DFT results

HfRhPdGa (I$\bar{4}$m2) / r²SCAN / Im ε$_{inter}$ at ħω = 3 eV 18 / Im ε$_{inter}$ at ħω = 5 eV 13
MgCrTi(PO$_{4}$)$_{3}$ (R3c) / r2SCAN+U / principal component of the electric field gradient at the phosphorus site 1.97 ×10²¹ V/m² / EFG asymmetry parameter η at the P site 0.83
CaW$_{2}$O$_{6}$ (C2/m) / r2SCAN+U / Ca root mean square displacement (1D RMSD) at 298 K 0.090 angstrom / W root mean square displacement (1D RMSD) at 298 K 0.073 angstrom / O root mean square displacement (1D RMSD) at 298 K 0.089 angstrom
RbBa$_{2}$I$_{5}$ (P2$_{1}$/c) / r²SCAN / average volume per atom 45.6 Å^3/atom
RbAgRuBr$_{6}$ (C2) / r2SCAN+rVV10 / Curie-Weiss temperature θ$_{CW}$ -19 K
BaAuCmSe$_{3}$ (Cmcm) / r2SCAN+rVV10 / electron occupation of the 5p subshell per barium atom 6.0 / centroid of the occupied Ba 5p PDOS (E$_{VBM}$ = 0) -13.03 eV / electron occupation of the 5d subshell per gold atom 9.6 / centroid of the occupied Au 5d PDOS (E$_{VBM}$ = 0) -3.83 eV / Cm 6d electron count per atom (filled states) 2.0 / Cm 5f electron count per atom (filled states) 7.2
Ga$_{4}$Al$_{6}$P$_{5}$Sb$_{5}$ (P1), neutral vacancy on the P sublattice (site 1 of 5), 40-site supercell, all Δμ = 0 relative to the elemental phases / r2SCAN+D4 (remark: doubtful: it includes the strain energy of another functional's geometry) / formation energy E$_{f}$ 4.06 eV
KYbFeO$_{3}$ (Cmcm) / r2SCAN+U / conduction-band effective mass along a 4.9 m₀
Ba$_{4}$Nd$_{2}$Cu$_{2}$O$_{9}$ (P$\bar{4}$n2) / r2SCAN+U (remark: 4f levels left out) / ΔE$_{hull}$ 0.0 meV atom⁻¹ / density ρ 6.63 g/cm³ / non-4f contribution to the total magnetic moment 0.00 μB per formula unit
ErBi$_{2}$O$_{4}$Cl (P4/mmm), O-site N, under the most favorable growth conditions for the defect / r2SCAN with HSE06 band edges / defect formation energy of the +3 charge state for E$_{F}$ at the valence band edge 0.42 eV / defect formation energy of the +2 charge state for E$_{F}$ at the valence band edge 1.24 eV / defect formation energy of the 0 charge state for E$_{F}$ at the valence band edge 3.50 eV / defect formation energy of the -1 charge state for E$_{F}$ at the valence band edge 4.92 eV
La$_{4}$Zn$_{2}$N (C2/m) / r²SCAN / elastic stiffness constant C$_{44}$ 24.1 GPa / elastic stiffness constant C$_{55}$ 23.9 GPa / elastic stiffness constant C$_{66}$ 18.9 GPa / elastic stiffness constant C$_{15}$ 0.6 GPa / elastic stiffness constant C$_{25}$ -6.3 GPa / elastic stiffness constant C$_{35}$ 3.2 GPa
CaInCl$_{3}$ (R3m) / QSGW / calculated electronic band gap 6.73 eV
Cu$_{2}$CdSiSe$_{2}$S$_{2}$ (C2) / r²SCAN / elastic stiffness constant C$_{44}$ 39.7 GPa / elastic stiffness constant C$_{55}$ 24.8 GPa / elastic stiffness constant C$_{66}$ 39.9 GPa / elastic stiffness constant C$_{15}$ -12.6 GPa / elastic stiffness constant C$_{25}$ -1.1 GPa / elastic stiffness constant C$_{35}$ 6.9 GPa
RbBa$_{2}$TaO$_{5}$ (Immm) / HSE / calculated direct gap E$_{g}$^dir 4.83 eV / bandgap calculated with spin–orbit coupling (SOC) 4.78 eV / calculated spin-orbit-corrected direct band-gap energy 4.83 eV
Sc$_{4}$InAl (P$\bar{6}$m2) / HSE / calculated electronic band gap 0.00 eV
La2Pt4Ga5 (Fmmm) / r²SCAN / principal component of the electric field gradient at the lanthanum site 16.8 ×10²¹ V/m² / EFG asymmetry parameter η at the La site 0.44 / magnitude of C$_{Q}$(La) 83.8 MHz / highest NQR transition frequency for La 17.6 MHz
YAgSe$_{2}$ (P$\bar{4}$2$_{1}$m) / HSE / calculated electronic band gap 1.83 eV
Y$_{2}$ZnSi$_{2}$ (C2/m) / r²SCAN / ρλ product along the least favorable axis 25.2 ×10⁻¹⁶ Ω m²
Rb3Ag2AuCl6 (C2/m) / LDA (remark: doubtful) / orientationally averaged effective hole mass (harmonic average) 2.948 m₀
V4O7F5 (P1) / r2SCAN+U / K/G 0.79 / longitudinal wave speed c$_{L}$ 5.14 km s⁻¹ / transverse acoustic velocity 3.53 km s⁻¹ / average elastic wave velocity v$_{m}$ 3.84 km s⁻¹ / θ$_{D}$ 498 K / minimum lattice thermal conductivity κ$_{min}$ 1.3 W/(m K)
AlP3 (R-3m), (0001) surface, 9.1 Å film / HSE / calculated lowest direct bandgap 1.137 eV
Na$_{2}$Au$_{3}$Si$_{2}$ (C2/m) / r²SCAN / principal component of the electric field gradient at the sodium site -0.29 ×10²¹ V/m² / EFG asymmetry parameter η at the Na site 0.50 / magnitude of C$_{Q}$(Na) 0.740 MHz / highest NQR transition frequency for Na 0.385 MHz / principal component of the electric field gradient at the silicon site 1.00 ×10²¹ V/m² / EFG asymmetry parameter η at the Si site 0.23
Cd$_{4}$OS$_{3}$ (Pmn2$_{1}$), S-on-Cd antisite, Wyckoff site 2a, (x, y, z) = (0, 0.82, 0.45), atomic chemical potentials minimizing the defect formation energy / r2SCAN with HSE06 band edges / defect formation energy with E$_{F}$ halfway between the VBM and CBM 3.77 eV
AlTiV$_{2}$O$_{6}$ (R3) / r2SCAN+U / K/G 2.41 / longitudinal wave speed c$_{L}$ 8.60 km s⁻¹ / transverse acoustic velocity 4.45 km s⁻¹ / average elastic wave velocity v$_{m}$ 4.98 km s⁻¹ / θ$_{D}$ 691 K / minimum lattice thermal conductivity κ$_{min}$ 2.1 W/(m K)
Zr2Sn (I4/mcm), (101) surface, 4.4 Å film / r²SCAN / surface energy 1.51 J/m2
Nb$_{3}$WCr$_{8}$ (P3m1) / r²SCAN / density of electronic states at ε$_{F}$ 0.95 per eV per atom
RbFeSiO$_{4}$ (C2) / HSE / calculated direct gap E$_{g}$^dir 3.96 eV
TaHS (P$\bar{3}$m1) / r2SCAN+rVV10 / unscreened plasma frequency 0.89 eV / rms electron group velocity at E$_{F}$ 1.70 ×10⁵ m/s / product of electrical resistivity ρ and carrier mean free path λ 134 ×10⁻¹⁶ Ω m² / minimum unscreened plasma frequency 0.35 eV / ħω_p (max) 1.06 eV / best-axis ρλ 100 ×10⁻¹⁶ Ω m²
Cs3B6H12Se4Br (P63mc), H vacancy, site 6c at 0.43 0.57 0.8 / r2SCAN with HSE06 band edges / ε(+/0) − E$_{v}$ 2.13 eV / E$_{c}$ − ε(+/0) 3.49 eV / ε(0/-) − E$_{v}$ 4.16 eV / E$_{c}$ − ε(0/-) 1.46 eV
Bi$_{14}$Mo$_{5}$O$_{36}$ (C2), H at an interstitial site / r2SCAN with HSE06 band edges (remark: further charges may be stable) / ZPL (h⁺ capture at q = 0) 2.83 eV / structural relaxation energy after a defect of charge 0 captures a hole 0.94 eV / ⟨ħω⟩ (h⁺ capture, initial q = 0) 69 meV / crossing-point barrier for nonradiative multiphonon hole capture by the center in charge state 0 0.96 eV / photoluminescence peak energy for radiative recombination of a valence-band hole with the defect in charge state 0 1.89 eV / spectral width of the emission at room temperature (h⁺ capture, initial q = 0) 0.64 eV
Mn$_{2}$Ir (Fd$\bar{3}$m) / LDA / calculated electronic band gap 0.00 eV
CrRh2Au (P4/mmm) / r²SCAN / ΔH$_{f}$ -0.05 eV atom⁻¹